{"compound": "orthorhombic Gd₃NbO₇", "space_group": "C222₁", "system": "(011) face, O termination above O and O", "method": "r2SCAN meta-GGA", "sphere-integrated magnetic moment of the topmost gadolinium atoms [μ_B]": 6.84}
{"compound": "CaFe2Si2", "space_group": "I4/mmm", "system": "(001) surface, ending in half a plane of Ca over Si", "method": "r2SCAN meta-GGA", "sphere-integrated magnetic moment of the topmost iron atoms [μ_B]": 2.34}
{"compound": "C16H20CoN14S2", "space_group": "P-1", "system": "(111) surface, ending in S (out of HNS) over CH, HN (out of HNS) and CH2", "method": "r2SCAN+rVV10", "sphere-integrated magnetic moment of the topmost cobalt atoms [μ_B]": 2.54}
{"compound": "trigonal MnNiSe₂", "space_group": "P-3m1", "system": "(10-12) face, Se termination above NiMn", "method": "r2SCAN meta-GGA", "sphere-integrated magnetic moment of the topmost manganese atoms [μ_B]": 4.25, "sphere-integrated magnetic moment of the topmost nickel atoms [μ_B]": 1.15}
{"compound": "tetragonal CeMn₂Si₂", "space_group": "I4/mmm", "system": "(103) face, Mn termination above Si", "method": "r2SCAN meta-GGA", "sphere-integrated magnetic moment of the topmost manganese atoms [μ_B]": 3.82, "sphere-integrated magnetic moment of the topmost cerium atoms [μ_B]": 0.91}
{"compound": "monoclinic AgCaGe₂O₆", "space_group": "C2/c", "system": "(010) face, 2 O termination above Ag", "method": "r2SCAN meta-GGA", "sphere-integrated magnetic moment of the topmost silver atoms [μ_B]": 0.31}
{"compound": "L10 FePt", "system": "(100) face, half a plane of Fe termination above Pt", "method": "r2SCAN meta-GGA", "sphere-integrated magnetic moment of the topmost iron atoms [μ_B]": 3.28, "sphere-integrated magnetic moment of the topmost platinum atoms [μ_B]": 0.43}
{"compound": "triclinic CoNa₃O₃", "space_group": "P-1", "system": "(11-2) face, Na termination above O", "method": "r2SCAN+U", "sphere-integrated magnetic moment of the topmost cobalt atoms [μ_B]": 2.69}
{"compound": "orthorhombic MnSb₂Sr₂", "space_group": "Pnma", "system": "(100) face, half a plane of Sb termination above 2 Sb and Mn", "method": "r2SCAN+rVV10", "sphere-integrated magnetic moment of the topmost manganese atoms [μ_B]": 3.90}
{"compound": "tetragonal AsTi₃", "space_group": "P4₂/n", "system": "(100) face, Ti termination above As and Ti", "method": "r2SCAN meta-GGA", "sphere-integrated magnetic moment of the topmost titanium atoms [μ_B]": 0.94}
{"compound": "trigonal Fe₅Ge", "space_group": "P-3m1", "system": "(10-10) face, 2 Fe termination above FeGe", "method": "r2SCAN meta-GGA", "sphere-integrated magnetic moment of the topmost iron atoms [μ_B]": 2.84}
{"compound": "orthorhombic Ba₂CrO₄", "space_group": "Pnma", "system": "(101) face, 2 O termination above Ba", "method": "r2SCAN+U", "sphere-integrated magnetic moment of the topmost chromium atoms [μ_B]": 1.47}
{"compound": "monoclinic FeMo₂S₄", "space_group": "C2/c", "system": "(001) face, half a plane of Fe termination above S", "method": "r2SCAN meta-GGA", "sphere-integrated magnetic moment of the topmost iron atoms [μ_B]": 3.06}
{"compound": "cubic Co₂Sc", "space_group": "Fd-3m", "system": "(110) face, half a plane of Co termination above ScCo", "method": "r2SCAN meta-GGA", "sphere-integrated magnetic moment of the topmost cobalt atoms [μ_B]": 1.93, "sphere-integrated magnetic moment of the topmost scandium atoms [μ_B]": 0.39}
{"compound": "nickelblödite (Na₂Ni(SO₄)₂·4H₂O)", "system": "(001) face, O termination above H", "method": "r2SCAN+U", "sphere-integrated magnetic moment of the topmost nickel atoms [μ_B]": 1.73}
{"compound": "trigonal Co₂Ga₂Sn", "space_group": "P-3m1", "system": "(10-10) face, half a plane of Sn termination above CoGa", "method": "r2SCAN meta-GGA", "sphere-integrated magnetic moment of the topmost cobalt atoms [μ_B]": 1.44}
{"compound": "tetragonal AgGdSe₂", "space_group": "I4₁md", "system": "(100) face, AgGdSe2 termination above AgGdSe2", "method": "r2SCAN+rVV10", "sphere-integrated magnetic moment of the topmost gadolinium atoms [μ_B]": 6.97}